DFT results

formula; space group; functional; ħω_p [eV]; rms Fermi velocity ⟨v_F²⟩^(1/2) [×10⁵ m/s]; product of resistivity and mean free path [×10⁻¹⁶ Ω m²]; lowest Drude plasma frequency [eV]; max. plasma freq. [eV]; resistivity–mean free path product along the best axis [×10⁻¹⁶ Ω m²]
Y₅Te₈; C2/m; r2SCAN+rVV10; 1.77; 3.22; 53.7; 1.36; 1.97; 43.4
La₆AsSe₅; C2/m; r2SCAN+rVV10; 4.64; 6.67; 15.9; 4.51; 4.76; 15.3